Simulation summary

Within DFT-PBEsol, Cd1 Zr2 [I4/mmm] is found to have a volume of the conventional unit cell of 127.9 Å³, a number of formula units Z of 2 and a volume per atom of 21.32 Å³.
Al1 In1 O3 [R3m] was studied in DFT-PBEsol, where its volume of the conventional unit cell (hexagonal axes) equals 163.3 Å³, its number of atoms in the cell equals 15 and its volume per atom equals 10.89 Å³.
Within r2SCAN+U, Li5 Mn4 O10 [C2] is found to have a volume of the conventional unit cell (Z = 2) of 338.2 Å³ and a volume per atom of 8.900 Å³.
Ru2 Ta1 Ti1 [P4/mmm] was studied in DFT-PBE, where its volume of the conventional unit cell (Z = 1) equals 61.06 Å³.
Fe3 La1 O6 [C2] was studied in DFT (r2SCAN), where its volume of the conventional unit cell (Z = 8) equals 976.0 Å³.
Within BEEF-vdW, Ga1 Mo1 [Cmcm] is found to have a volume of the conventional unit cell (Z = 4) of 123.6 Å³.
Within Stillinger-Weber (force field), ordered CdS0.5Te0.5 [Pmn2_1] is found to have a volume of the conventional unit cell of 232.7 Å³ and a number of atoms in the cell of 8.
Within PET-OMat-S (machine-learned potential), D019 Fe3Ga is found to have a volume of the conventional unit cell (8 atoms) of 97.37 Å³.
F2 O8 V9 [R-3m] was studied in r2SCAN+rVV10, where its volume of the conventional unit cell (hexagonal axes, Z = 3) equals 570.0 Å³ and its volume per atom equals 10.00 Å³.
KCdP [P-6m2] was studied in DFT-PBEsol, where its volume of the conventional unit cell equals 82.86 Å³ and its number of atoms in the cell equals 3.
Rh1 Ru3 Zr4 [Amm2] was studied in DFT (r2SCAN), where its volume of the conventional unit cell (16 atoms) equals 283.7 Å³.
Within DFT-PBE, ordered Si0.75Ge0.25 [P-4m2] is found to have a volume of the conventional unit cell (4 atoms) of 84.58 Å³.
Within DFT-PBEsol, BiScO3 [Pm-3m] is found to have a volume of the conventional unit cell (5 atoms) of 64.92 Å³.
Within r2SCAN+rVV10, Cu2O [Fm-3m] is found to have a volume of the conventional unit cell of 131.0 Å³, a number of atoms in the cell of 12 and a volume per atom of 10.92 Å³.
Within DFT-PBEsol, Ga9 Nb2 Zr1 [C2/m] is found to have a volume of the conventional unit cell (Z = 2) of 382.9 Å³ and a volume per atom of 15.95 Å³.
Within SevenNet-l3i5 (machine-learned potential), H6 Ti1 Y1 [Fm-3m] is found to have a volume of the conventional unit cell (Z = 4) of 500.9 Å³.